DFT results

InFeO3 (P6_3mc) by r2SCAN+U => unit cell volume (20 atoms) 236.6 Å³, volume per atom 11.83 Å³
MoNi3 (P63/mmc) by MACE-MPA-0 (machine-learned potential) => unit cell volume 96.14 Å³, number of formula units Z 2
HfTl2F6 (P-3m1) by r2SCAN => unit cell volume (9 atoms) 155.0 Å³
PbGeSi (C2) by PBEsol => unit cell volume 318.2 Å³, number of formula units Z 4
Ag32Sn7ReSe32 (Cm) by r2SCAN+rVV10 => unit cell volume 3469 Å³, number of formula units Z 2, volume per atom 24.09 Å³
CuRuSrSi2 (I-4m2) by MS2 => unit cell volume 172.4 Å³, number of formula units Z 2, volume per atom 17.24 Å³
cuprite Cu2O by PBE => unit cell volume 79.98 Å³, number of formula units Z 2
Zn2AgCo (P4/mmm) by PBE => unit cell volume (4 atoms) 55.89 Å³